Calculated properties

ScAl$_3$N$_4$ (space group R3m); PBEsol; unit cell volume (hexagonal axes): 273.3 Å³; number of formula units Z: 3
Cd2SeTe (space group R3m); AM05; volume of the unit cell (hexagonal axes, 12 atoms): 384.8 Å³
zabuyelite (lithium carbonate) (space group C2/c); HSE06; volume of the unit cell: 234.7 Å³; number of atoms in the cell: 24
AlInO3 (space group R3c); PBEsol+D3(BJ); volume of the unit cell (hexagonal axes, Z = 6): 301.9 Å³
ZrTi$_3$C$_4$ (space group Cmmm); SOGGA; unit-cell volume (16 atoms): 169.2 Å³
Pd$_2$PtSn (space group P4/mmm); LAK; conventional cell volume (4 atoms): 68.79 Å³
Na$_2$MnO$_3$ (space group C2/m); r2SCAN+U; cell volume: 247.4 Å³; number of atoms in the cell: 24; volume per atom: 10.31 Å³
MgCuAuIn (space group F-43m); r2SCAN; unit cell volume: 275.4 Å³; number of formula units Z: 4